Calculations on the 119Sn nuclear gamma resonance (NGR) spectrum of Sn2Au3Ag2 [P-1] with r²SCAN yield a chemical isomer shift of tin relative to SnO2 or CaSnO3 of 2.22 mm/s, a Sn Mössbauer ΔEQ of -1.33 mm/s, a principal EFG component Vzz at the Sn site of 15.9 ×10²¹ V/m² and an EFG asymmetry parameter η at the Sn site of 0.22.